{"compound": "Ir2ZnGa", "space_group": "Fm-3m", "method": "DFT-PBEsol", "electrical resistivity at 300 K [μΩ cm]": 3}
{"compound": "HfGeTe", "space_group": "P4/nmm", "method": "DFT (r2SCAN)", "electrical resistivity at 300 K [μΩ cm]": 28}
{"compound": "B1 zirconium nitride", "lab value": "resistivity = 21 μΩ cm (fcc)", "method": "DFT (r2SCAN)", "electrical resistivity at 300 K [μΩ cm]": 15}
{"compound": "B2 CaCd", "space_group": "Pm-3m", "method": "DFT (r2SCAN)", "electrical resistivity at 300 K [μΩ cm]": 11}
{"compound": "hexagonal tungsten carbide", "space_group": "P-6m2, No. 187", "lab value": "resistivity = 19.2 μΩ cm (printed as conductivity)", "method": "DFT-PBEsol", "electrical resistivity at 300 K [μΩ cm]": 11}
{"compound": "TaWMo2", "space_group": "F-43m", "method": "DFT-PBEsol", "electrical resistivity at 300 K [μΩ cm]": 5}
{"compound": "SrCdSi", "space_group": "P-6m2", "method": "DFT-PBEsol", "electrical resistivity at 300 K [μΩ cm]": 59}
{"compound": "SrAg", "space_group": "Cmcm", "method": "DFT-PBEsol", "electrical resistivity at 300 K [μΩ cm]": 11}
{"compound": "L10 titanium aluminide", "system": "-2.4% strain applied along the [110] axis", "lab value": "unstrained TiAl (phase not stated): resistivity = 48.5 μΩ cm (fused sample)", "method": "DFT (r2SCAN)", "electrical resistivity at 300 K [μΩ cm]": 17}
{"compound": "LiNiP", "space_group": "P4/nmm, No. 129", "method": "DFT (r2SCAN)", "electrical resistivity at 300 K [μΩ cm]": 33}
{"compound": "LiAuGe", "space_group": "P6_3/mmc, No. 194", "method": "DFT-PBEsol", "electrical resistivity at 300 K [μΩ cm]": 20}
{"compound": "B2 WMo", "space_group": "Pm-3m", "method": "DFT (r2SCAN)", "electrical resistivity at 300 K [μΩ cm]": 6}
{"compound": "C15 HfW2", "space_group": "Fd-3m, No. 227", "system": "-1% strain applied along the [111] axis", "method": "DFT-PBEsol", "electrical resistivity at 300 K [μΩ cm]": 11}
{"compound": "B1 titanium carbide", "system": "P = 6 GPa", "lab value": "TiC (cubic, Fm-3m) at ambient pressure: resistivity = 52.5 μΩ cm", "method": "DFT-PBEsol", "electrical resistivity at 300 K [μΩ cm]": 11}
{"compound": "alpha-titanium", "system": "(0001) plane strained biaxially by -3.6%, remaining dimensions unchanged", "lab value": "unstrained Ti (α, hcp, P63/mmc): resistivity = 42 μΩ cm (293 K)", "method": "DFT (r2SCAN)", "electrical resistivity at 300 K [μΩ cm]": 40}
{"compound": "HfScN2", "space_group": "P4/mmm, No. 123", "system": "1/1 SL", "method": "DFT-PBEsol", "remark": "doubtful", "electrical resistivity at 300 K [μΩ cm]": 9}